First-principles data

| Formula | Symmetry | System | Method | Remark | Result |
|---|---|---|---|---|---|
| F$_7$FrY$_2$ | Cmmm | - | DFT-r2SCAN | - | minimum Y–F interatomic distance 2.20 angstrom; minimum Fr–F interatomic distance 3.11 angstrom |
| Na$_2$Se$_4$TiU | P2/m | - | DFT-r2SCAN | - | minimum Ti–Se interatomic distance 2.73 angstrom; minimum U–Se interatomic distance 2.83 angstrom; minimum Na–Se interatomic distance 2.93 angstrom |
| I$_2$Sn | C2/m | - | r2SCAN+rVV10 | - | hole DOS effective mass 1.1 m_0; effective density of states in the valence band at 300 K 2.8e+19 per cm³; energy spacing of the two uppermost valence bands 0.58 eV |
| MgMo2O2(PO4)2 | P1 | - | r2SCAN+U | - | single-crystal elastic constant C11 170 GPa; single-crystal elastic constant C12 60.2 GPa; single-crystal elastic constant C13 51.7 GPa; single-crystal elastic constant C22 156 GPa; single-crystal elastic constant C23 68.5 GPa; single-crystal elastic constant C33 148 GPa |
| BaCrNiAs2 | I-4m2 | - | DFT-r2SCAN | metallic, and in good metals electrons carry most of the heat | B/G ratio 1.62; speed of sound (longitudinal) 4.35 km/s; sound velocity v$_T$ (shear mode) 2.53 km/s; mean sound velocity v$_m$ 2.81 km/s; T$_{Debye}$ 303 K; minimum lattice thermal conductivity κ$_{min}$ 0.69 W/(m K) |
| LiMgPO4 | Pnma | - | DFT-r2SCAN | - | electron effective mass for density of states calculations 0.52 m_0; conduction band effective density of states N$_c$ at 300 K 9.3e+18 per cm³; energy difference between the first and second conduction bands 1.34 eV; m$_h$* 3.3 m_0; hole DOS effective mass 3.4 m_0; effective density of states in the valence band at 300 K 1.5e+20 per cm³ |
| Mg$_2$S$_4$SeZn$_3$ | I-4m2 | V$_{Se}$ center | DFT-HSE06 | further charges may be stable | transition level ε(2+/0) measured from the VBM 1.68 eV; transition level ε(2+/0) measured down from the CBM 1.85 eV; transition level ε(0/-) measured from the VBM 3.39 eV; transition level ε(0/-) measured down from the CBM 0.13 eV |
| N$_4$Sr$_3$U | P2/c | - | DFT-r2SCAN | - | EFG tensor eigenvalue V$_{zz}$ for U -22.2 ×10²¹ V/m²; η$_Q$(U) 0.96 |
| MgHg2Se2S | Cmc21 | neutral Hg vacancy, Hg-rich | r2SCAN+rVV10 | - | ΔE$_f$ 2.43 eV |
| Ge$_5$Rh$_9$Y$_4$ | R-3m | - | DFT-r2SCAN | - | maximum phonon energy 40 meV |
| AuGaS$_2$ | R-3m | - | DFT-r2SCAN | - | max. phonon frequency 441 cm^-1; DOS-weighted average phonon frequency ω$_{av}$ 202 cm^-1; θ$_D$ (from mean phonon frequency) 387 K; largest frequency gap in the phonon band structure 63 cm^-1; zero-point vibrational energy 37.5 meV atom⁻¹; specific isochoric heat capacity c$_v$ at T = 298 K 0.272 kJ/(kg K) |
| CSe$_2$ | Cmce | - | MS0 | - | calculated VBM–CBM gap 2.04 eV |